First-principles data

## orthorhombic ZrTa2NbB4 (Pmm2, #25)
linear response in PBEsol results
λ_ep: 0.23

## ScTc2 (Fd-3m)
linear response in PBEsol results
λ_ep: 1.12

## ZrTa2Mo (Fm-3m)
linear response in PBEsol results
λ_ep: 1.21

## hexagonal ScMoC2 (P6_3/mmc, #194)
linear response in PBEsol results
λ_ep: 1.81

## CaF2-type PtAl2
linear response in PBEsol results
λ_ep: 0.40

## HfZrCu (Ima2)
linear response in r2SCAN results
λ_ep: 1.39

## tetragonal ScMg2 (I4/mmm, #139)
linear response in PBEsol results
λ_ep: 0.29

## tetragonal Ac2IrTl4In4 (P4/mmm, #123)
linear response in PBEsol results
λ_ep: 0.43

## cubic Ti6AuSb (Pm-3, #200)
linear response in PBEsol results
λ_ep: 0.38

## HfZnAl (Imma)
linear response in r2SCAN results
λ_ep: 0.28

## CrB-type YSi (Cmcm)
linear response in PBEsol results
λ_ep: 0.24

## perovskite CaPdH3 (Pm-3m)
linear response in r2SCAN results
λ_ep: 0.30

## trigonal Th2CH3 (P-3m1, #164)
linear response in r2SCAN results
λ_ep: 1.06

## cubic CaCuH3 (Pm-3m, #221)
linear response in PBEsol results
λ_ep: 0.18

## tetragonal Ni5PdGaTe2 (I4mm, #107)
linear response in PBEsol results
λ_ep: 0.25

## tetragonal Os2Pd2Be3 (I4/mmm, #139)
linear response in PBEsol results
λ_ep: 0.32